Q: What does r2SCAN meta-GGA give for Na2LiMgB6C6 in P312?
A: The shear modulus is 85 GPa and the Young's modulus is 212 GPa.

Task: estimate the r2SCAN meta-GGA result for Tb2Fe12P7 in #6.
Answer: shear modulus 79.7 GPa, Young's modulus 197 GPa, Poisson ratio 0.24, density 7.41 g/cm³, hydrostatic bulk modulus 124 GPa and universal anisotropy index 0.19

Task: estimate the r2SCAN meta-GGA result for Pb2VO2(SeO3)2Cl in #4.
Answer: shear modulus 24.5 GPa, Young's modulus 61.4 GPa, Poisson ratio 0.25, density 5.88 g/cm³, hydrostatic bulk modulus 39.1 GPa and universal anisotropy index 0.79
When Pb2VO2(SeO3)2Cl (monoclinic) is measured, the density is 5.926 g/cm³ (calculated from X-ray cell).

Task: estimate the r2SCAN+U result for Mg5V3O8 in Cmcm.
Answer: shear modulus 121 GPa and Young's modulus 294 GPa

Task: estimate the r2SCAN+rVV10 result for Ni4Pd5 in #71.
Answer: shear modulus 71 GPa and Young's modulus 189 GPa

Q: What does r2SCAN meta-GGA give for Ni5Ge in C2/m?
A: The shear modulus is 82.0 GPa, the Young's modulus is 218 GPa, the Poisson ratio is 0.33, the density is 9.33 g/cm³, the hydrostatic bulk modulus is 211 GPa and the universal anisotropy index is 1.1.

Q: What does r2SCAN meta-GGA give for La2WN4 in Fddd?
A: The shear modulus is 36.7 GPa, the Young's modulus is 99.7 GPa, the Poisson ratio is 0.36, the density is 7.20 g/cm³, the hydrostatic bulk modulus is 116 GPa and the universal anisotropy index is 2.6.

Q: What does r2SCAN meta-GGA give for CaNi5H7 in #186?
A: The shear modulus is 36 GPa and the Young's modulus is 97 GPa.

Q: What does r2SCAN meta-GGA give for LaTi2O5 in #59?
A: The shear modulus is 43 GPa and the Young's modulus is 109 GPa.

Q: What does r2SCAN meta-GGA give for TiNbSn4 in #140?
A: The shear modulus is 43.4 GPa, the Young's modulus is 113 GPa, the Poisson ratio is 0.30, the density is 7.53 g/cm³, the hydrostatic bulk modulus is 93.4 GPa and the universal anisotropy index is 0.17.

Q: What does r2SCAN meta-GGA give for MgAgAu in #44?
A: The shear modulus is 21.1 GPa, the Young's modulus is 58.9 GPa, the Poisson ratio is 0.39, the density is 10.4 g/cm³, the hydrostatic bulk modulus is 91.8 GPa and the universal anisotropy index is 18.

Q: What does r2SCAN meta-GGA give for Fe7Co2 in #164?
A: The shear modulus is 99.6 GPa, the Young's modulus is 255 GPa, the Poisson ratio is 0.28, the density is 8.19 g/cm³, the hydrostatic bulk modulus is 195 GPa and the universal anisotropy index is 0.46.

Task: estimate the r2SCAN meta-GGA result for Mg6In2N in Fm-3m.
Answer: shear modulus 23.4 GPa, Young's modulus 61.5 GPa, Poisson ratio 0.31, density 3.75 g/cm³, hydrostatic bulk modulus 55.3 GPa and universal anisotropy index 2.7

Q: What does r2SCAN meta-GGA give for ordered Hf0.5Ti0.5Sb0.5As0.5 in #186?
A: The shear modulus is 67.5 GPa, the Young's modulus is 169 GPa, the Poisson ratio is 0.25, the density is 8.60 g/cm³, the hydrostatic bulk modulus is 115 GPa and the universal anisotropy index is 0.88.

Task: estimate the r2SCAN+rVV10 result for AgHg2GaTe4 in I-4.
Answer: shear modulus 15 GPa and Young's modulus 40 GPa

Task: estimate the r2SCAN meta-GGA result for La2PtO4 in I4/mmm.
Answer: shear modulus 64.9 GPa, Young's modulus 169 GPa, Poisson ratio 0.30, density 8.50 g/cm³, hydrostatic bulk modulus 135 GPa and universal anisotropy index 1.2

Q: What does r2SCAN meta-GGA give for BaCu4AsS2 in #123?
A: The shear modulus is 34 GPa and the Young's modulus is 89 GPa.

Q: What does r2SCAN+rVV10 give for La2CuBi4 in #115?
A: The shear modulus is 32.5 GPa, the Young's modulus is 82.7 GPa, the Poisson ratio is 0.27, the density is 9.46 g/cm³, the hydrostatic bulk modulus is 59.5 GPa and the universal anisotropy index is 0.35.

Q: What does r2SCAN meta-GGA give for Si2ON2 in Ima2?
A: The shear modulus is 104 GPa and the Young's modulus is 255 GPa.
In the lab, Si2ON2 (Cmc21) shows a shear modulus of 92 GPa (ceramic, hot-pressed) and a Young's modulus of 220 GPa (ceramic, hot-pressed).

Task: estimate the r2SCAN+rVV10 result for C12H14CoLiN10O2 in C2/c.
Answer: shear modulus 6.5 GPa, Young's modulus 17.4 GPa, Poisson ratio 0.34, density 1.46 g/cm³, hydrostatic bulk modulus 13.5 GPa and universal anisotropy index 5.5

Task: estimate the r2SCAN meta-GGA result for Mg4P6ON12 in #217.
Answer: shear modulus 87 GPa and Young's modulus 221 GPa

Task: estimate the r2SCAN+rVV10 result for Pa2GeSe in #141.
Answer: shear modulus 59 GPa and Young's modulus 152 GPa

Task: estimate the r2SCAN+rVV10 result for C26H22Ag2F14O4S2 in #2.
Answer: shear modulus 5.4 GPa, Young's modulus 14.3 GPa, Poisson ratio 0.32, density 2.12 g/cm³, hydrostatic bulk modulus 12.7 GPa and universal anisotropy index 3.2

Task: estimate the r2SCAN meta-GGA result for NaAlPH in P3m1.
Answer: shear modulus 28 GPa and Young's modulus 68 GPa

Q: What does r2SCAN meta-GGA give for YZrRh2 in Fm-3m?
A: The shear modulus is 26.3 GPa and the Young's modulus is 74.2 GPa.

Task: estimate the r2SCAN+rVV10 result for ordered HgSn0.5Ge0.5As2 in #82.
Answer: shear modulus 27.6 GPa, Young's modulus 71.9 GPa, Poisson ratio 0.30, density 6.98 g/cm³, hydrostatic bulk modulus 61.0 GPa and universal anisotropy index 0.76

Q: What does r2SCAN meta-GGA give for Sr2MgPd3Sb4 in #115?
A: The shear modulus is 21.7 GPa, the Young's modulus is 59.2 GPa, the Poisson ratio is 0.36, the density is 6.88 g/cm³, the hydrostatic bulk modulus is 71.0 GPa and the universal anisotropy index is 0.12.

Q: What does r2SCAN meta-GGA give for Ti4AlC2S in #187?
A: The shear modulus is 133 GPa, the Young's modulus is 314 GPa, the Poisson ratio is 0.18, the density is 4.32 g/cm³, the hydrostatic bulk modulus is 162 GPa and the universal anisotropy index is 0.01.

Q: What does r2SCAN+rVV10 give for Hg2PCl2 in #12?
A: The shear modulus is 17.3 GPa, the Young's modulus is 47.1 GPa, the Poisson ratio is 0.37, the density is 7.09 g/cm³, the hydrostatic bulk modulus is 56.6 GPa and the universal anisotropy index is 2.0.

Task: estimate the r2SCAN+rVV10 result for BiInTe2 in #160.
Answer: shear modulus 14.2 GPa, Young's modulus 36.2 GPa, Poisson ratio 0.28, density 7.03 g/cm³, hydrostatic bulk modulus 27.0 GPa and universal anisotropy index 0.39

Q: What does r2SCAN+rVV10 give for AgSn4Te5 in #139?
A: The shear modulus is 22.1 GPa, the Young's modulus is 57.8 GPa, the Poisson ratio is 0.31, the density is 6.77 g/cm³, the hydrostatic bulk modulus is 49.3 GPa and the universal anisotropy index is 2.5.

Q: What does r2SCAN+U give for BaVO3 in Pm-3m?
A: The shear modulus is 88.7 GPa, the Young's modulus is 228 GPa, the Poisson ratio is 0.29, the density is 6.42 g/cm³, the hydrostatic bulk modulus is 179 GPa and the universal anisotropy index is 0.72.